r²SCAN run on orthorhombic Y₂Fe₃Ge₅ in Ibam finished: energy above the ground-state hull = 63 meV/atom, cohesion energy = 4.56 eV per atom, density of states at the Fermi level = 0.40 per eV per atom, γ_bare = 9.4 mJ/(mol K²), crystallographic density Dx = 7.08 g/cc
r²SCAN run on tetragonal CoNi₂Rh in I-4m2 finished: energy above the ground-state hull = 0.0 meV/atom, cohesion energy = 4.88 eV per atom, density of states at the Fermi level = 0.82 per eV per atom, γ_bare = 7.68 mJ/(mol K²), crystallographic density Dx = 9.96 g/cc
r²SCAN run on wolframite-type scandium tantalate (ScTaO4) in P2/c finished: vibrational entropy at 50 K = 5.4 J/(mol K), vibrational entropy at 100 K = 22.8 J/(mol K), vibrational entropy at 200 K = 66.6 J/(mol K), vibrational entropy at 298 K = 106.2 J/(mol K), vibrational entropy at 600 K = 195.0 J/(mol K), vibrational entropy at 1000 K = 267.6 J/(mol K)
r²SCAN run on triclinic Li₄P₂O₇ (lithium diphosphate) in P-1 finished: heat capacity Cv at 50 K = 22 J/(mol K), heat capacity Cv at 100 K = 68 J/(mol K), heat capacity Cv at 200 K = 153 J/(mol K), heat capacity Cv at 298 K = 208 J/(mol K), heat capacity Cv at 600 K = 280 J/(mol K), heat capacity Cv at 1000 K = 306 J/(mol K)